BaSnSi₃O₉ (P-6c2)
functional: r²SCAN
maximum thickness-shear electromechanical coupling coefficient k²: 0.8 %
maximum clamped-film piezoelectric constant e31,f: 0.23 C/m²
maximum energy harvesting figure of merit: 0.8 GPa